{"compound": "tetragonal LaRu₂Al₂B", "space_group": "P4/mmm", "method": "DFT (r2SCAN)", "states at the Fermi level per eV per atom of its element (La 5d)": 0.55, "states at the Fermi level per eV per atom of its element (La 4f)": 0.060, "states at the Fermi level per eV per atom of its element (Ru 4d)": 0.34, "states at the Fermi level per eV per atom of its element (Al 3p)": 0.20, "states at the Fermi level per eV per atom of its element (B 2p)": 0.056}
{"compound": "orthorhombic Y₂MgGa₃", "space_group": "Fmmm", "method": "DFT (r2SCAN)", "states at the Fermi level per eV per atom of its element (Y 4d)": 0.80, "states at the Fermi level per eV per atom of its element (Ga 4s)": 0.018, "states at the Fermi level per eV per atom of its element (Ga 4p)": 0.24}
{"compound": "cubic Hf₄Ir₇Ge₆", "space_group": "Im3̄m", "method": "DFT (r2SCAN)", "states at the Fermi level per eV per atom of its element (Hf 5d)": 0.27, "states at the Fermi level per eV per atom of its element (Ir 5d)": 0.21, "states at the Fermi level per eV per atom of its element (Ge 4s)": 0.030, "states at the Fermi level per eV per atom of its element (Ge 4p)": 0.069}
{"compound": "monoclinic Pd₄SnSb", "space_group": "C2/m", "method": "DFT (r2SCAN)", "states at the Fermi level per eV per atom of its element (Pd 4d)": 0.28, "states at the Fermi level per eV per atom of its element (Sn 5s)": 0.10, "states at the Fermi level per eV per atom of its element (Sn 5p)": 0.47, "states at the Fermi level per eV per atom of its element (Sb 5s)": 0.089, "states at the Fermi level per eV per atom of its element (Sb 5p)": 0.50}
{"compound": "trigonal ZnMnAsO₆", "space_group": "P3̄1c", "method": "r2SCAN+U", "states at the Fermi level per eV per atom of its element (Zn 3d)": 0.068, "states at the Fermi level per eV per atom of its element (Mn 3d)": 0.23, "states at the Fermi level per eV per atom of its element (As 4s)": 0.001, "states at the Fermi level per eV per atom of its element (As 4p)": 0.007, "states at the Fermi level per eV per atom of its element (O 2p)": 0.56}
{"compound": "orthorhombic Sc₉S₂", "space_group": "Cmc2₁", "method": "DFT (r2SCAN)", "states at the Fermi level per eV per atom of its element (Sc 3d)": 0.66, "states at the Fermi level per eV per atom of its element (S 3p)": 0.034}
{"compound": "tetragonal SmIr₂Si₂", "space_group": "P4/nmm", "method": "DFT (r2SCAN)", "states at the Fermi level per eV per atom of its element (Sm 5d)": 0.64, "states at the Fermi level per eV per atom of its element (Ir 5d)": 0.38, "states at the Fermi level per eV per atom of its element (Si 3p)": 0.32}
{"compound": "rhombohedral MgIr₃(SO₄)₆", "space_group": "R3", "method": "DFT (r2SCAN)", "states at the Fermi level per eV per atom of its element (Ir 5d)": 1.83, "states at the Fermi level per eV per atom of its element (S 3p)": 0.011, "states at the Fermi level per eV per atom of its element (O 2p)": 0.12}
{"compound": "orthorhombic LaMg₄Cu₂", "space_group": "Cmmm", "method": "DFT (r2SCAN)", "states at the Fermi level per eV per atom of its element (La 5d)": 1.38, "states at the Fermi level per eV per atom of its element (La 4f)": 0.11, "states at the Fermi level per eV per atom of its element (Cu 3d)": 0.092}
{"compound": "rhombohedral K₃PbPu₃S₈", "space_group": "R3̄m", "method": "r2SCAN+rVV10", "states at the Fermi level per eV per atom of its element (Pb 6s)": 0.014, "states at the Fermi level per eV per atom of its element (Pb 6p)": 0.024, "states at the Fermi level per eV per atom of its element (Pu 6d)": 0.066, "states at the Fermi level per eV per atom of its element (Pu 5f)": 3.64, "states at the Fermi level per eV per atom of its element (S 3p)": 0.059}
{"compound": "monoclinic Mg₅In₁₂Sn₂", "space_group": "C2/m", "method": "DFT (r2SCAN)", "states at the Fermi level per eV per atom of its element (In 5s)": 0.13, "states at the Fermi level per eV per atom of its element (In 5p)": 0.34, "states at the Fermi level per eV per atom of its element (Sn 5s)": 0.079, "states at the Fermi level per eV per atom of its element (Sn 5p)": 0.44}
{"compound": "tetragonal Y₅Ag₄Al", "space_group": "P4/mmm", "method": "DFT (r2SCAN)", "states at the Fermi level per eV per atom of its element (Y 4d)": 0.71, "states at the Fermi level per eV per atom of its element (Ag 4d)": 0.052, "states at the Fermi level per eV per atom of its element (Al 3p)": 0.30}
{"compound": "V7Os", "space_group": "I4/mmm", "method": "DFT (r2SCAN)", "states at the Fermi level per eV per atom of its element (V 3d)": 0.98, "states at the Fermi level per eV per atom of its element (Os 5d)": 0.23}
{"compound": "TiNb2V", "space_group": "P4/mmm", "method": "DFT (r2SCAN)", "states at the Fermi level per eV per atom of its element (Ti 3d)": 1.02, "states at the Fermi level per eV per atom of its element (Nb 4d)": 1.04, "states at the Fermi level per eV per atom of its element (V 3d)": 1.04}
{"compound": "rhombohedral CeAg₃I₈", "space_group": "R3̄m", "method": "r2SCAN+rVV10", "states at the Fermi level per eV per atom of its element (Ag 4d)": 0.59, "states at the Fermi level per eV per atom of its element (Ce 5d)": 0.16, "states at the Fermi level per eV per atom of its element (Ce 4f)": 0.47, "states at the Fermi level per eV per atom of its element (I 5p)": 0.81}
{"compound": "Ta2NbSe2S4", "space_group": "Cm", "method": "r2SCAN+rVV10", "states at the Fermi level per eV per atom of its element (Ta 5d)": 0.47, "states at the Fermi level per eV per atom of its element (Nb 4d)": 0.53, "states at the Fermi level per eV per atom of its element (Se 4p)": 0.068, "states at the Fermi level per eV per atom of its element (S 3p)": 0.066}
{"compound": "monoclinic W₂NiPt₈", "space_group": "C2/m", "method": "DFT (r2SCAN)", "states at the Fermi level per eV per atom of its element (W 5d)": 1.05, "states at the Fermi level per eV per atom of its element (Ni 3d)": 1.17, "states at the Fermi level per eV per atom of its element (Pt 5d)": 0.65}
{"compound": "orthorhombic HfBi₂", "space_group": "Pnnm", "method": "r2SCAN+rVV10", "states at the Fermi level per eV per atom of its element (Hf 5d)": 0.31, "states at the Fermi level per eV per atom of its element (Bi 6s)": 0.011, "states at the Fermi level per eV per atom of its element (Bi 6p)": 0.15}
{"compound": "hexagonal Ru₃Zn", "space_group": "P6̄m2", "method": "DFT (r2SCAN)", "states at the Fermi level per eV per atom of its element (Ru 4d)": 0.56, "states at the Fermi level per eV per atom of its element (Zn 3d)": 0.014}
{"compound": "tetragonal Zr₆RuPd", "space_group": "I4/mmm", "method": "DFT (r2SCAN)", "states at the Fermi level per eV per atom of its element (Zr 4d)": 0.98, "states at the Fermi level per eV per atom of its element (Ru 4d)": 0.58, "states at the Fermi level per eV per atom of its element (Pd 4d)": 0.38}
{"compound": "hexagonal Dy₃Ru₄Al₁₂", "space_group": "P6₃/mmc", "method": "DFT (r2SCAN)", "states at the Fermi level per eV per atom of its element (Dy 5d)": 0.59, "states at the Fermi level per eV per atom of its element (Ru 4d)": 0.55, "states at the Fermi level per eV per atom of its element (Al 3p)": 0.23}
{"compound": "monoclinic Ba₂Ga₂Ge₂As", "space_group": "C2/m", "method": "DFT (r2SCAN)", "states at the Fermi level per eV per atom of its element (As 4p)": 0.087}
{"compound": "rhombohedral Au₆Zn₈In", "space_group": "R3̄", "method": "DFT (r2SCAN)", "states at the Fermi level per eV per atom of its element (Au 5d)": 0.055, "states at the Fermi level per eV per atom of its element (Zn 3d)": 0.006, "states at the Fermi level per eV per atom of its element (In 5s)": 0.078, "states at the Fermi level per eV per atom of its element (In 5p)": 0.53}
{"compound": "Mg2Ag3In", "space_group": "Cmmm", "method": "DFT (r2SCAN)", "states at the Fermi level per eV per atom of its element (Ag 4d)": 0.027, "states at the Fermi level per eV per atom of its element (In 5s)": 0.080, "states at the Fermi level per eV per atom of its element (In 5p)": 0.40}